Calculated properties

According to DFT-PBE, Cd3HgSe3S (space group Pm) has a volume of the conventional unit cell of 231.3 Å³ and a number of formula units Z of 1. At the r2SCAN+rVV10 level, orthorhombic K2TeSe (space group Pnma) shows a volume of the unit cell of 540.3 Å³, a number of formula units Z of 4 and a volume per atom of 33.77 Å³.